CaBi2MnO6 in No. 146 / r²SCAN+U and HSE06 / frequency of the most intense IR-active phonon: 401 cm⁻¹ / integrated molar absorption coefficient of the strongest IR band: 1903 km/mol / sum of IR intensities: 10411 km/mol / highest polar LO phonon frequency: 666 cm⁻¹